DFT (r2SCAN) run on Sr2Pb in Pnma, no. 62 finished: electron Frohlich coupling = 0.238, electron polaron binding = 2.9 meV, hole Frohlich coupling = 0.497, hole polaron binding = 6.1 meV, mean longitudinal polar phonon = 12 meV